[PET-OMAD-S (machine-learned potential)] trigonal YScInN3 (P3m1, trigonal), under biaxial strain of -2% in the (0001) plane: strain energy per atom = 12.77 meV/atom, average in-plane normal stress (+ tensile, − compressive) = -8.333 GPa
[PBEsol] monoclinic Ga3In3P2Sb4 (Cm, monoclinic), +3% biaxial strain in (001), no Poisson relaxation: strain energy per atom = 18.25 meV/atom, average in-plane normal stress (+ tensile, − compressive) = 3.260 GPa
[r²SCAN] rhombohedral ordered ZnS0.5Se0.5 (R3m, rhombohedral), under biaxial strain of -1% in the (0001) plane: strain energy per atom = 2.145 meV/atom, average in-plane normal stress (+ tensile, − compressive) = -1.536 GPa
[r²SCAN] cubic ordered MgS0.25Se0.75 (Pm-3m, cubic), uniaxially strained by -1.6% along [110]: strain energy per atom = 2.008 meV/atom, uniaxial stress (+ tensile, − compressive) = -2.031 GPa
[MACE-MPA-0 (machine-learned potential)] orthorhombic plumbic oxide (PbO2) (Pnma, orthorhombic), under biaxial strain of +0.75% in the (010) plane: strain energy per atom = 0.786 meV/atom, average in-plane normal stress (+ tensile, − compressive) = 1.185 GPa
[MACE-MPA-0 (machine-learned potential)] tetragonal HfOSe (P4/nmm, tetragonal), under biaxial strain of -1.5% in the (110) plane: strain energy per atom = 7.188 meV/atom, average in-plane normal stress (+ tensile, − compressive) = -5.449 GPa
[r²SCAN] cubic V3W5 (Im-3m, cubic), uniaxially strained by +1.2% along [111] (remark: doubtful): strain energy per atom = 1.478 meV/atom
[SevenNet-0 (machine-learned potential)] rhombohedral Ca4Ni4Si3Ge (R3, rhombohedral), under biaxial strain of +1.5% in the (0001) plane: strain energy per atom = 2.120 meV/atom, average in-plane normal stress (+ tensile, − compressive) = 1.127 GPa